DFT results

GGA-PBEsol run on RbNaSn2Cl6 (R3) finished: elastic stiffness constant C13 = 10.42 GPa, elastic stiffness constant C33 = 14.94 GPa, elastic stiffness constant C44 = 5.25 GPa, ν_H = 0.417, longitudinal acoustic velocity (polycrystalline average) = 2.304 km/s, transverse sound velocity v_t of the polycrystalline aggregate = 0.868 km/s
GGA-PBEsol run on Sc2GeTe (R3m) finished: elastic stiffness constant C13 = 57.39 GPa, elastic stiffness constant C33 = 110.7 GPa, elastic stiffness constant C44 = 48.64 GPa, ν_H = 0.293, longitudinal acoustic velocity (polycrystalline average) = 4.749 km/s, transverse sound velocity v_t of the polycrystalline aggregate = 2.571 km/s